Calculated properties

Crystal	Space group	Case	Theory	Lowest zone-centre optic mode frequency (negative when imaginary) [cm⁻¹]
orthorhombic In₄NAs₃	Pmm2	at the lattice parameters of In₄NP₃	DFT (r2SCAN)	36.89